DFT results

According to r²SCAN, GaIr2Nb [#139] has a unit cell volume (Z = 2) of 120.1 Å³.
At the r²SCAN level, Hf2TaFe [Fmmm] shows a unit cell volume of 572.0 Å³, a number of formula units Z of 8 and a volume per atom of 17.88 Å³.